formula	symmetry	functional	result
HfNbAs	No. 62	r2SCAN	unit cell volume 215.0 Å³; number of formula units Z 4
YAg3Se3	No. 162	HSE06	volume of the conventional unit cell (14 atoms) 334.7 Å³
Ag4TiTe4	No. 121	optB88-vdW	cell volume V 532.3 Å³; number of atoms in the cell 18; volume per atom 29.57 Å³
Ge2N2O	No. 36	SevenNet-l3i5 (machine-learned potential)	cell volume V 284.0 Å³; number of formula units Z 4; volume per atom 14.20 Å³
Y3PdSn3	No. 12	r2SCAN	cell volume (28 atoms) 708.4 Å³; volume per atom 25.30 Å³
Zn2BiI	No. 123	WC	conventional cell volume (4 atoms) 98.37 Å³
PtHg2	No. 123	PBEsol	cell volume V 65.34 Å³; number of formula units Z 1
BaPtF	No. 166	r2SCAN	unit cell volume (hexagonal axes) 415.9 Å³; number of atoms in the cell 18; volume per atom 23.11 Å³
C17H21N	No. 2	r2SCAN+rVV10	volume of the conventional unit cell (Z = 2) 638.0 Å³; volume per atom 8.180 Å³
CdMg5Se6	No. 156	LDA	unit cell volume 306.7 Å³; number of atoms in the cell 12; volume per atom 25.56 Å³
VMoN	P4/nmm	HSE06	unit-cell volume 64.81 Å³; number of atoms in the cell 6
Al3MoC4	No. 166	HSE06	unit cell volume (hexagonal axes, Z = 3) 232.4 Å³
Li9Mg7N8	No. 216	r2SCAN	cell volume V (Z = 4) 970.6 Å³
orthorhombic Fe7C3	No. 62	r2SCAN	cell volume V (Z = 4) 364.8 Å³
Nb2MoRu9	No. 164	HSE06	volume of the conventional unit cell (12 atoms) 168.9 Å³
LuMg3	P63/mmc	r2SCAN	cell volume (8 atoms) 192.5 Å³
Ca3Pt4Al7	No. 139	r2SCAN	volume of the unit cell (Z = 2) 534.5 Å³
Ga3AlO6	R3	SevenNet-l3i5 (machine-learned potential)	unit cell volume (hexagonal axes) 291.5 Å³; number of formula units Z 3
zinc-blende SiGe	-	r2SCAN	cell volume V (8 atoms) 170.4 Å³; volume per atom 21.30 Å³
SrAu2GaSn	No. 44	r2SCAN	unit cell volume 231.5 Å³; number of atoms in the cell 10; volume per atom 23.15 Å³
In4Bi	No. 164	BEEF-vdW	cell volume (Z = 1) 151.0 Å³; volume per atom 30.21 Å³
BaCuSi	No. 187	r2SCAN	unit cell volume (Z = 1) 75.32 Å³
MgSi2Se5	I-42d	r2SCAN+rVV10	unit cell volume 1655 Å³; number of formula units Z 8
cubic SrTiO3	Pm-3m	r2SCANh	cell volume (5 atoms) 59.10 Å³; volume per atom 11.82 Å³